| Formula | Space group | Theory | Result |
|---|---|---|---|
| monoclinic GaNbO₄ (gallium niobate) | No. 12 | HSE06 | cell volume 297.3 Å³; number of formula units Z 4 |
| hexagonal Zr₆NiIn₂ intermetallic | No. 189 | r²SCAN | cell volume 194.5 Å³; number of formula units Z 1; volume per atom 21.61 Å³ |
| orthorhombic Au₆AgAl₂ intermetallic | No. 69 | PET-OMat-S (machine-learned potential) | cell volume 622.0 Å³; number of formula units Z 4 |
| PdBr4 | P2/c | rev-vdW-DF2 | cell volume (10 atoms) 267.1 Å³; volume per atom 26.71 Å³ |
| cubic BaO (barium oxide) | No. 216 | r²SCAN | cell volume 207.7 Å³; number of atoms in the cell 8; volume per atom 25.97 Å³ |
| YPdP | P-6m2 | HSE06 | cell volume (3 atoms) 56.16 Å³ |
| ZrTaFe2 | P4/mmm | PBEsol | cell volume (Z = 1) 58.30 Å³ |
| cubic LiScCo₄ intermetallic | No. 216 | r²SCAN | cell volume (Z = 4) 312.5 Å³ |